1. CoPd (Cmcm): DFT-r2SCAN bulk modulus (K) 191 GPa